Computed values

Compound; Space group; Theory; Result
TcNaF5; C2/c, No. 15; r2SCAN; "number of electrons in occupied 4d states per Tc atom 4.5; occupied Tc 4d band center relative to the valence band maximum -3.59 eV; number of electrons in occupied 2p states per F atom 5.6; occupied F 2p band center relative to the valence band maximum -4.35 eV"
Y3WO9B; P63, No. 173; r2SCAN; "number of electrons in occupied 2p states per O atom 4.9; occupied O 2p band center relative to the valence band maximum -2.07 eV"
AuPd2Ge4; R-3m, No. 166; r2SCAN; "number of electrons in occupied 4p states per Ge atom 2.6; centroid of the occupied Ge 4p PDOS (E_F = 0) -3.74 eV"
Bi; Cmcm; r2SCAN+rVV10; "number of electrons in occupied 6s states per Bi atom 1.9; centroid of the occupied Bi 6s PDOS (E_F = 0) -10.71 eV; number of electrons in occupied 6p states per Bi atom 3.1; centroid of the occupied Bi 6p PDOS (E_F = 0) -2.50 eV"
InZnAuSc; F-43m, No. 216; r2SCAN; "number of electrons in occupied 3d states per Sc atom 2.1; centroid of the occupied Sc 3d PDOS (E_F = 0) -2.50 eV; number of electrons in occupied 5d states per Au atom 9.6; centroid of the occupied Au 5d PDOS (E_F = 0) -5.56 eV; number of electrons in occupied 3d states per Zn atom 10; centroid of the occupied Zn 3d PDOS (E_F = 0) -8.08 eV"
ZrHfBa2S6; Fm-3m, No. 225; r2SCAN+rVV10; "number of electrons in occupied 5p states per Ba atom 6.0; occupied Ba 5p band center relative to the valence band maximum -12.84 eV; number of electrons in occupied 5d states per Hf atom 2.8; number of electrons in occupied 4d states per Zr atom 2.7; number of electrons in occupied 3p states per S atom 4.9; occupied S 3p band center relative to the valence band maximum -2.37 eV"
Na3CeSb2S6; C2/m; r2SCAN; "number of electrons in occupied 5d states per Ce atom 1.8; number of electrons in occupied 4f states per Ce atom 1.2; occupied Ce 4f band center relative to the valence band maximum -0.29 eV; number of electrons in occupied 5s states per Sb atom 1.9; occupied Sb 5s band center relative to the valence band maximum -8.81 eV; number of electrons in occupied 5p states per Sb atom 2.2"
ScBeNaTe3; Cmcm, No. 63; r2SCAN+rVV10; "number of electrons in occupied 3d states per Sc atom 1.7; occupied Sc 3d band center relative to the valence band maximum -2.38 eV; number of electrons in occupied 5s states per Te atom 1.7; occupied Te 5s band center relative to the valence band maximum -10.90 eV; number of electrons in occupied 5p states per Te atom 4.6; occupied Te 5p band center relative to the valence band maximum -2.42 eV"
C18H10Br2N2O4; P21/c, No. 14; r2SCAN+rVV10; "number of electrons in occupied 2p states per N atom 3.5; occupied N 2p band center relative to the valence band maximum -4.38 eV; number of electrons in occupied 4p states per Br atom 5.0; occupied Br 4p band center relative to the valence band maximum -2.53 eV"
RuRhTe4; P21/c, No. 14; r2SCAN; "number of electrons in occupied 4d states per Rh atom 8.3; centroid of the occupied Rh 4d PDOS (E_F = 0) -3.26 eV; number of electrons in occupied 4d states per Ru atom 7.5; centroid of the occupied Ru 4d PDOS (E_F = 0) -2.76 eV; number of electrons in occupied 5s states per Te atom 1.8; centroid of the occupied Te 5s PDOS (E_F = 0) -12.51 eV"
Sr3Pd2Ga2; Pbcm; r2SCAN; "number of electrons in occupied 4d states per Pd atom 9.5; centroid of the occupied Pd 4d PDOS (E_F = 0) -3.05 eV; number of electrons in occupied 4s states per Ga atom 1.5; centroid of the occupied Ga 4s PDOS (E_F = 0) -6.08 eV; number of electrons in occupied 4p states per Ga atom 2.8; centroid of the occupied Ga 4p PDOS (E_F = 0) -1.63 eV"
YFrSe2; R-3m, No. 166; r2SCAN+rVV10; "number of electrons in occupied 4d states per Y atom 1.7; number of electrons in occupied 4p states per Se atom 4.9; occupied Se 4p band center relative to the valence band maximum -1.45 eV"